DFT results

## Ti2WZn (P4/mmm)
r2SCAN results
reflectance (450 nm): 56 %
reflectance (550 nm): 50 %
reflectance (633 nm): 52 %
reflectance (650 nm): 52 %

## Co5 Nb1 Ti4 (P4/mmm, No. 123)
r2SCAN results
formation energy: -0.35 eV/atom